| formula | space group | system | functional | result |
|---|---|---|---|---|
| rhombohedral intermetallic ScNbNi₂Sn₂ | R3m | T = 600 K | DFT-r2SCAN | cubic forces at classical thermal displacements percent of harmonic 18; four phonon percent of heat carrying phonons scattering 5; tunnelling percent of conductivity 3 |
| tetragonal zinc nickel iron fluoride ZnNiFeF₆ | P4₂nm | T = 300 K | r²SCAN+U | cubic forces at classical thermal displacements percent of harmonic 22; four phonon percent of heat carrying phonons scattering 10; tunnelling percent of conductivity 9 |
| CaCrTi(PO4)3 | R3c | at 300 K | r²SCAN+U | cubic forces at classical thermal displacements percent of harmonic 13; four phonon percent of heat carrying phonons scattering 30; tunnelling percent of conductivity 44 |
| orthorhombic indium aluminum nitride In₂AlN₃ | Cmc2₁ | T = 300 K | DFT-r2SCAN | cubic forces at classical thermal displacements percent of harmonic 15; four phonon percent of heat carrying phonons scattering 4; tunnelling percent of conductivity 0.00 |
| orthorhombic cesium sodium titanium oxide CsNaTiO₃ | Cmcm | T = 300 K | DFT-r2SCAN | cubic forces at classical thermal displacements percent of harmonic 17; four phonon percent of heat carrying phonons scattering 11; tunnelling percent of conductivity 7 |
| CaMgTe2 | R-3m | at 300 K | r²SCAN+rVV10 | cubic forces at classical thermal displacements percent of harmonic 23; four phonon percent of heat carrying phonons scattering 12; tunnelling percent of conductivity 4 |
| orthorhombic Li₂GeO₃ | Cmc2₁ | T = 300 K | DFT-r2SCAN | cubic forces at classical thermal displacements percent of harmonic 18; four phonon percent of heat carrying phonons scattering 6; tunnelling percent of conductivity 3 |
| orthorhombic magnesium rhodium iridium oxide Mg₂RhIrO₈ | Cmmm | T = 600 K | DFT-r2SCAN | cubic forces at classical thermal displacements percent of harmonic 21; four phonon percent of heat carrying phonons scattering 10; tunnelling percent of conductivity 4 |
| monoclinic AgPd(SO₄)₂ | C2/m | T = 300 K | DFT-r2SCAN | cubic forces at classical thermal displacements percent of harmonic 14 |
| FeIn2S4 | I-42m | at 600 K | r²SCAN+rVV10 | cubic forces at classical thermal displacements percent of harmonic 27; four phonon percent of heat carrying phonons scattering 20; tunnelling percent of conductivity 4 |
| triclinic MnGa₂TeSe₃ | P1 | T = 300 K | r²SCAN+rVV10 | cubic forces at classical thermal displacements percent of harmonic 19; four phonon percent of heat carrying phonons scattering 9; tunnelling percent of conductivity 1 |
| orthorhombic copper cobalt gallium oxide CuCoGaO₄ | Imma | T = 300 K | r²SCAN+U | cubic forces at classical thermal displacements percent of harmonic 17; four phonon percent of heat carrying phonons scattering 3; tunnelling percent of conductivity 1 |
| orthorhombic cobalt iron tantalum oxide CoFeTa₄O₁₂ | Cmmm | T = 300 K | r²SCAN+U | cubic forces at classical thermal displacements percent of harmonic 14; four phonon percent of heat carrying phonons scattering 12; tunnelling percent of conductivity 10 |
| BaYAgTe2S | Cmcm | at 600 K | r²SCAN+rVV10 | cubic forces at classical thermal displacements percent of harmonic 29; four phonon percent of heat carrying phonons scattering 15; tunnelling percent of conductivity 15 |
| monoclinic rubidium chromium sulfide RbCr₃S₅ | C2/m | T = 300 K | DFT-r2SCAN | cubic forces at classical thermal displacements percent of harmonic 16; four phonon percent of heat carrying phonons scattering 8; tunnelling percent of conductivity 3 |
| tetragonal LiZnPS₄ | I-4 | T = 300 K | DFT-r2SCAN | cubic forces at classical thermal displacements percent of harmonic 17; four phonon percent of heat carrying phonons scattering 13; tunnelling percent of conductivity 2 |